Simulation summary

When LuAu4In in Cmmm is calculated with hybrid DFT (HSE06), the formation energy is -0.54 eV per atom.
We ran DFT (r2SCAN) on ordered Cd₀.₅Hg₀.₅Te in P3m1 (3 + 3 superlattice) and found that its density is 6.654 g/cc, its average nearest-neighbor distance is 2.843 Å, its unit cell dimension a is 4.638 Å, its cell length c is 22.83 Å, its average distance from Cd to its 4 nearest neighbors is 2.843 Å and its average distance from Hg to its 4 nearest neighbors is 2.847 Å.
When Cs₃AlO₃ (cesium aluminum oxide) in P2₁/c is calculated with r2SCAN+rVV10, the atomic volume is 22.8 Å³ per atom.
We ran DFT (r2SCAN) on the Ti-Mo-In compound TiMo₂In in F-43m and found that its density is 8.75 g/cc, its E_coh per atom is 4.54 eV per atom and its DOS at E_F is 1.027 per eV per atom.
We ran r2SCAN+rVV10 with HSE06 band edges on P42/mnm SnO2(100) on C2/m As2Te3(001) and found that its E_v(SnO₂) - E_v(As₂Te₃) is -3.26 eV and its E_c(SnO₂) - E_c(As₂Te₃) is -1.07 eV.
We ran hybrid DFT (HSE06) on a random substitutional alloy of LuNbₓTa₁₋ₓO₄ (x = 0.65) in C2/c and found that its computed energy band gap is 5.26 eV.
We ran DD-RSH-CAM on a Ti antisite on the Sr site in n = 2 Ruddlesden–Popper Sr₃Ti₂O₇ (site 4e at 0 0 0.18) (remark: further charges may be stable) and found that its (+2/+1) charge transition level above the VBM is 3.66 eV.
We ran DFT (r2SCAN) on Ti2VFe3 in P4/mmm and found that its DOS(E_F) is 0.59 per eV per atom.
When Na3Y3PaSe8 in R-3m is calculated with r2SCAN+rVV10, the m_e* (∥ ab) is 0.87 m_e and the m_e* along c is 0.96 m_e.
We ran r2SCAN with HSE06 band edges on Li substituting for Be in BeCN₂ in I-4m2 (in equilibrium with the phases into which the crystal would decompose) (remark: further charges may be stable) and found that its defect formation energy at mid-gap is 0.11 eV.
We ran DFT (r2SCAN) on a (010)-oriented surface of Ca₇Ge₃O₂ in Cmmm and found that its r2SCAN energy change on adsorption of N₂ without dissociation is -0.24 eV.
We ran DFT (r2SCAN) on a (101)-oriented surface of Y-Zn compound YZn₃ in Pnma (Zn termination above Y) and found that its work function Φ is 3.66 eV.
When Sn₃PSe₂ in I4/mmm is calculated with r2SCAN+rVV10, the lightness (L*) is 85, the a* (CIELAB colour) is -2, the CIELAB b* (+ yellow, − blue) is 1 and the colour coordinate C* (CIELAB) is 3.
We ran r2SCAN+rVV10 shifted to the HSE06 gap on C₅H₅BF₄KNO in Pbcm and found that its static refractive index n(0) is 1.59, its optical dielectric constant is 2.51, its refractive index at a wavelength of 589 nm is 1.61, its birefringence in the long-wavelength limit is 0.222, its birefringence Δn at 589 nm is 0.246 and its Abbe's number is 30.
We ran DFT (r2SCAN) on the La-Au-Cd compound LaAu₄Cd₂ in I4/mmm and found that its bare intraband plasma frequency ħω_p is 4.97 eV, its minimum unscreened plasma energy over polarizations is 4.85 eV, its lowest plasmon excitation energy is 10.44 eV, its plasmonic quality factor −ε_1/ε_2 at 633 nm is 0.24, its opaque-surface solar absorptance α_sol is 37 % and its light transmittance τ_v of a 10 nm layer is 22 %.
When the Y-Sc-Cu compound YScCu₂ in Amm2 is calculated with DFT (r2SCAN), the lightness (L*) is 79, the a* (CIELAB colour) is 3, the CIELAB b* (+ yellow, − blue) is 13 and the colour coordinate C* (CIELAB) is 13.
When LuAgSi (lutetium silver silicide) in P-62m is calculated with DFT (r2SCAN), the ρ (I ∥ a) at 300 K is 100 μΩ cm and the resistivity ρ_c at T = 300 K is 37 μΩ cm.
We ran DFT (r2SCAN) on the Mg-Ga-Al compound MgGa₄Al₃ in Pmma and found that its width of the hyperbolic frequency range is 0.00 eV and its avg. Im ε_inter for λ from 800 to 2500 nm is 112.
When a-Ta₀.₇₇Ti₀.₁₆Nb₀.₀₇O₂.₄₂ is calculated with r2SCAN+rVV10 (remark: a learned potential made the glass; this method failed its lab check; its conductivities tend to be low), the Allen-Feldman thermal conductivity at 600 K is 0.861 W/(m K).
We ran a photovoltaic cell's simulation (drift-diffusion, with HSE06's gap and AMSET on r2SCAN's bands) on ordered GaSe₀.₅S₀.₅ in R3m (light: 405, lifetime: 1, gap: HSE06, bands: semilocal) and found that its power conversion efficiency under 405 nm laser illumination is 41.9 %, its V_oc under 405 nm laser irradiation is 1.61 V, its J_sc/P_in (405 nm laser) is 312 mA/W and its fill factor under 405 nm laser illumination is 84 %.
When Na₃MnSn₃Se₈ (sodium manganese tin selenide) in R-3m is calculated with r2SCAN+rVV10, the size of the spin moment per manganese atom with spin-orbit interaction included is 4.23 Bohr magnetons.
When Hf4InGeC2 in P-6m2 is calculated with DFT (r2SCAN), the Re(ε) at 633 nm is -0.72 and the ε_2 at 633 nm is 16.
When MgZn₂N₂ (magnesium zinc nitride) in P-3m1 is calculated with DFT (r2SCAN), the bulk-to-shear modulus ratio is 2.19, the longitudinal sound velocity is 6.44 km/s, the shear-wave speed c_s is 3.43 km/s, the mean acoustic wave velocity is 3.83 km/s, the θ_Debye is 515 K and the minimum lattice thermal conductivity is 1.5 W/(m K).
We ran r2SCAN+rVV10 on an interstitial H atom in TbYSb₂ (terbium yttrium antimonide) in P4/mmm (remark: in a cell of 8 atoms) and found that its binding energy E_b of one inserted H atom is -1.02 eV and its V(host + one H atom) − V(host) is -0.1 Å³.